DFT results

| Formula | Symmetry | Functional | Result |
|---|---|---|---|
| Pm-3n Cr3Si(100) on I41/amd YSi2(001) | - | r2SCAN+rVV10 | separation work 3.66 J m-2; shortest interatomic distance across the interface 2.29 Å; work function of Cr3Si minus that of YSi2 -0.48 eV |
| SrMg2In4Al | R-3m, rhombohedral | r²SCAN | imaginary part of the interband dielectric function at 3 eV 11; imaginary part of the interband dielectric function at 5 eV 1.9 |